Calculated properties

Within r²SCAN+rVV10, RbTlAgBr₆ (C2) is found to have an Ag–Br nearest-neighbor distance of 2.60 Å, a Tl–Br nearest-neighbor distance of 2.66 Å and a Rb–Br nearest-neighbor distance of 3.34 Å.
ZnAl2SiO6 (Cmce) was studied in DFT (r2SCAN), where its calculated band gap equals 4.60 eV.
Within hybrid DFT (HSE06), nickelphosphide (Ni₃P) is found to have an isotropic modulus of rigidity of 74.5 GPa, an orientation-averaged Young's modulus of 199 GPa, a Poisson's ratio of a randomly oriented polycrystal of 0.335, a stiffness matrix element C11 of 286 GPa, a stiffness matrix element C12 of 171 GPa and a stiffness matrix element C13 of 148 GPa.
Within r²SCANh, zircon-type ScVO₄ (ε_[001] = -3.6%, uniaxial) is found to have a strong optical absorption onset E_onset at 10 μm⁻¹ of 4.915 eV, an optical reflectivity at a wavelength of 589 nm of 14.44 %, a n(589 nm) of 2.226, a k at 589 nm of 0.000, a n(193 nm) of 2.518 and a k at 193 nm of 0.940.
Within r²SCAN with spin–orbit coupling, Al2AsP (P-4m2) is found to have a Seebeck coefficient at zero doping and 900 K with 1/τ(E) ∝ DOS(E) of -802 μV K⁻¹.
BaIn₂As₂ (P2/m) was studied in r²SCAN+rVV10, where its elastic constant C44 equals 20.0 GPa, its elastic constant C55 equals 25.1 GPa, its elastic constant C66 equals 46.5 GPa, its elastic constant C15 equals 2.0 GPa, its elastic constant C25 equals 4.0 GPa and its elastic constant C35 equals 4.0 GPa.
Within DFT (r2SCAN), K3Sn(HF2)F6 (C2/c) is found to have a hydrogen 1s occupation number per atom of 0.3, a centroid of the occupied H 1s PDOS (E_VBM = 0) of -4.50 eV, a fluorine 2p occupation number per atom of 5.7 and a centroid of the occupied F 2p PDOS (E_VBM = 0) of -1.12 eV.
K4AtBr3 (Cmmm) was studied in hybrid DFT (HSE06), where its calculated band gap equals 4.44 eV.
Ca₈InGa₂ (Immm) was studied in DFT (r2SCAN), where its EFG Vzz (In) equals -2.19 ×10²¹ V/m², its asymmetry parameter η of the In EFG tensor equals 0.06, its abs(CQ) for In equals 40.8 MHz, its In NQR frequency ν_NQR (highest line) equals 6.80 MHz, its EFG Vzz (Ga) equals 3.48 ×10²¹ V/m² and its asymmetry parameter η of the Ga EFG tensor equals 1.
Mo₃Ir deposited on a-HfSiO₄ was studied in DFT (r2SCAN) (remark: a learned potential made the glass), where its separated-electrode WF equals 4.074 eV and its rigid work of separation equals 1.607 J/m2.
The Hᵢ defect in BaNbSbO₆ (P3̄1c) was studied in r²SCAN with HSE06 band edges (remark: further charges may be stable), where its number of unpaired electrons (q = +1) equals 0.00 and its number of unpaired electrons (q = 0) equals 1.
Within hybrid DFT (HSE06), ScAlO₃ (Cmcm) is found to have a calculated band gap of 4.46 eV.
Within DFT (r2SCAN), Au₄Zn₂In (Cmcm) is found to have an indium 5p occupation number per atom of 2.5 and an occupied In 5p band centre relative to EF of -3.98 eV.
Within hybrid DFT (HSE06), Se on Ga's site in amorphous InGaZnO4 (remark: this method missed its lab check; a learned potential made the glass; often inside a band) is found to have a standard deviation over sites of the vertical charge transition level above the VBM, charge +2 to +3 of 0.29 eV and a standard deviation over sites of the vertical charge transition level above the VBM, charge +1 to +2 of 0.19 eV.
Within hybrid DFT (HSE06), NbV₂W₉ (Immm) (+3.6% shear, axes [010] and [001]) is found to have a DOS within ~0.4 eV of EF of 0.353 states/eV per atom, an E(ε) − E(0) of 7.147 meV atom⁻¹ and a σ_shear of 4.108 GPa.
Within r²SCAN+U+rVV10, Tl₂MoOF₅ (I4mm) is found to have an EFG Vzz (O) of -6.18 ×10²¹ V/m², an asymmetry parameter η of the O EFG tensor of 0.00, an abs(CQ) for O of 3.83 MHz and an O NQR frequency ν_NQR (highest line) of 1.15 MHz.